Calculated properties

| formula | space group | system | theory | result |
|---|---|---|---|---|
| TiLa$_{2}$S$_{5}$ | Pnma, No. 62 | calculated at 600 K | r²SCAN | lattice thermal conductivity along the a axis 0.99 W/m-K; phonon thermal conductivity along b 1.6 W/m-K; LTC along the c-axis 1.0 W/m-K |
| LaCr3(BO3)4 | R32 | at 600 K | r2SCAN+U | phononic part of the thermal conductivity 4.1 W/m-K; isotopically pure κ$_{ph}$ 4.1 W/m-K; lattice thermal conductivity at a grain size of 100 nm 3.5 W/m-K; lattice thermal diffusivity 1.2 mm²/s; volumetric specific heat at constant volume 3.48 MJ/(m³ K); heat-capacity-weighted anharmonic linewidth-to-frequency ratio in percent 2.3 |